{"formula": "monoclinic lanthanum molybdenum oxide La2Mo4O15", "sg": "P21/c", "case": "under biaxial strain of +1% in the (001) plane, other dimensions fixed", "xc": "r2SCAN", "calculated direct gap Eg,dir [eV]": 3.685}
{"formula": "tetragonal Eu2ZnGe2OS6", "sg": "P-421m", "xc": "LAK", "ΔEf [eV per atom]": -1.4}
{"formula": "monoclinic SnTeSe4", "sg": "C2/m", "xc": "r2SCAN with spin–orbit coupling", "remark": "The undoped crystal's own electrons and holes change the coefficient by 10 μV/K or more up to 10¹⁸ per cm³ at 300 K, up to 10¹⁹ at 600 K and up to 10²⁰ at 900 K, and the second set's often at heavier doping and lower temperature too. Those values, of which some even have their sign reversed, hang on the gap, and on giving electrons and holes the same relaxation time. r2SCAN usually makes a gap too narrow. HSE06 gives these bands a gap of 0.47 eV", "zero-doping Seebeck coefficient at 300 K in the third most conductive principal direction [μV/K]": -63, "zero-doping Seebeck coefficient at 600 K in the third most conductive principal direction [μV/K]": 5, "zero-doping Seebeck coefficient at 900 K in the third most conductive principal direction [μV/K]": 33}
{"formula": "ZrTiCoPd", "sg": "P4mm", "xc": "r2SCAN", "real part of the dielectric function at 633 nm": -1.6, "imaginary part of the dielectric function at 633 nm": 18}